[r2SCAN shifted to the HSE06 gap] As2NaNiRb (Cmcm): static refractive index n(0) = 2.86, high-frequency relative permittivity = 8.17, refractive index at 589 nm = 4.20, long-wavelength refractive-index anisotropy = 0.305, Δn(589 nm) = 1.072, direct optical absorption onset E_onset at 1 μm⁻¹ = 2.02 eV
[r2SCAN shifted to the HSE06 gap] HfNiSi (F-43m): static refractive index n(0) = 4.11, high-frequency relative permittivity = 16.9, refractive index at 589 nm = 5.65, direct optical absorption onset E_onset at 1 μm⁻¹ = 1.62 eV, calculated absorption onset energy minus bandgap = 0.73 eV, direct optical absorption onset E_onset at 10 μm⁻¹ = 1.80 eV
[r2SCAN+rVV10 shifted to the HSE06 gap] CaPaRb2Se4 (P2/m): static refractive index n(0) = 2.12, high-frequency relative permittivity = 4.48, refractive index at 589 nm = 2.21, long-wavelength refractive-index anisotropy = 0.103, Δn(589 nm) = 0.135, direct optical absorption onset E_onset at 1 μm⁻¹ = 2.46 eV
[r2SCAN+U shifted to the HSE06 gap] RbCeMnO4 (Imma): static refractive index n(0) = 2.05, high-frequency relative permittivity = 4.21, refractive index at 589 nm = 2.15, long-wavelength refractive-index anisotropy = 0.226, Δn(589 nm) = 0.252, direct optical absorption onset E_onset at 1 μm⁻¹ = 2.63 eV
[r2SCAN+rVV10 shifted to the HSE06 gap] Tl2Au2P2Se6 (C2/m): static refractive index n(0) = 2.90, high-frequency relative permittivity = 8.39, refractive index at 589 nm = 3.32, long-wavelength refractive-index anisotropy = 0.043, Δn(589 nm) = 0.167, direct optical absorption onset E_onset at 1 μm⁻¹ = 2.15 eV
[r2SCAN shifted to the HSE06 gap] K2N4O12Pd (P21/c): static refractive index n(0) = 1.62, high-frequency relative permittivity = 2.61, refractive index at 589 nm = 1.65, long-wavelength refractive-index anisotropy = 0.062, Δn(589 nm) = 0.075, Abbe's number = 29
[r2SCAN shifted to the HSE06 gap] K3Cm(AsO4)2 (P21/m): static refractive index n(0) = 1.70, high-frequency relative permittivity = 2.90, refractive index at 589 nm = 1.72, long-wavelength refractive-index anisotropy = 0.012, Δn(589 nm) = 0.012, Abbe's number = 55
[r2SCAN shifted to the HSE06 gap] FO2ScSn (P4mm): static refractive index n(0) = 2.09, high-frequency relative permittivity = 4.35, refractive index at 589 nm = 2.16, long-wavelength refractive-index anisotropy = 0.083, Δn(589 nm) = 0.071, Abbe's number = 19
[r2SCAN shifted to the HSE06 gap] IrSnTa (F-43m): static refractive index n(0) = 3.91, high-frequency relative permittivity = 15.3, refractive index at 589 nm = 4.71, direct optical absorption onset E_onset at 1 μm⁻¹ = 2.34 eV, calculated absorption onset energy minus bandgap = 0.73 eV, direct optical absorption onset E_onset at 10 μm⁻¹ = 2.56 eV
[r2SCAN+rVV10 shifted to the HSE06 gap] Bi2ErSe6Tl3 (C2/m): static refractive index n(0) = 3.47, high-frequency relative permittivity = 12.0, refractive index at 589 nm = 4.53, long-wavelength refractive-index anisotropy = 0.076, Δn(589 nm) = 0.230, direct optical absorption onset E_onset at 1 μm⁻¹ = 1.86 eV
[r2SCAN+rVV10 shifted to the HSE06 gap] Rb2SiAs2 (Ibam): static refractive index n(0) = 2.45, high-frequency relative permittivity = 6.01, refractive index at 589 nm = 2.77, long-wavelength refractive-index anisotropy = 0.368, Δn(589 nm) = 0.564, direct optical absorption onset E_onset at 1 μm⁻¹ = 2.26 eV
[r2SCAN shifted to the HSE06 gap + spin-orbit coupling] Rb(UO2)2(C2O4)2(OH)·2H2O (P21/m): static refractive index n(0) = 1.64, high-frequency relative permittivity = 2.69, refractive index at 589 nm = 1.66, long-wavelength refractive-index anisotropy = 0.093, Δn(589 nm) = 0.103, Abbe's number = 35
[r2SCAN+rVV10 shifted to the HSE06 gap] LaN3O9 (P21/c): static refractive index n(0) = 1.67, high-frequency relative permittivity = 2.79, refractive index at 589 nm = 1.70, long-wavelength refractive-index anisotropy = 0.115, Δn(589 nm) = 0.122, Abbe's number = 38; vs lab value: LaN3O9 (phase not stated): refractive index 1.598 (at 589 nm)
[r2SCAN+U+rVV10 shifted to the HSE06 gap] BiCrO4 (P21/c): static refractive index n(0) = 2.38, high-frequency relative permittivity = 5.65, refractive index at 589 nm = 2.63, long-wavelength refractive-index anisotropy = 0.215, Δn(589 nm) = 0.314, direct optical absorption onset E_onset at 1 μm⁻¹ = 2.22 eV
[r2SCAN shifted to the HSE06 gap] AgAlSe4Sn (Imma): static refractive index n(0) = 3.07, high-frequency relative permittivity = 9.42, refractive index at 589 nm = 2.97, long-wavelength refractive-index anisotropy = 0.069, Δn(589 nm) = 0.223, direct optical absorption onset E_onset at 1 μm⁻¹ = 0.78 eV
[r2SCAN shifted to the HSE06 gap] Ca2F7Sr (Cm): static refractive index n(0) = 1.64, high-frequency relative permittivity = 2.68, refractive index at 589 nm = 1.74, long-wavelength refractive-index anisotropy = 0.443, Δn(589 nm) = 0.652, direct optical absorption onset E_onset at 1 μm⁻¹ = 2.89 eV